Computed values

When In2Ga2Sn in C2/m is calculated with r²SCAN, the colour CIELAB (L*) is 95, the colour CIELAB (a*) is -1, the colour CIELAB (b*) is 1 and the colour CIELAB (C*) is 1.